DFT results

In3Al2Sb5 in C2, monoclinic
functional: HSE06@PBE
theoretical electronic band gap: 0.91 eV

Hf2ZrC2N in I4mm, tetragonal
functional: LDA
theoretical electronic band gap: 0.00 eV